Simulation summary

crystal & space group & case & theory & remark & result \\
\hline
rock-salt TiC & Fm-3m & -1% uniaxial strain along [111] & MEAM (force field) & without LO-TO splitting & maximum zone-center phonon frequency (no LO-TO splitting) 695 cm⁻¹ \\
half-Heusler SnAuEr & - & - & HSE06 & - & ratio of electrical conductivity to relaxation time at room temperature without doping 0.12 ×10¹⁸ per Ω m s; ratio of electrical conductivity to relaxation time at 600 K without doping 2.0 ×10¹⁸ per Ω m s; ratio of electrical conductivity to relaxation time at 900 K without doping 6.3 ×10¹⁸ per Ω m s \\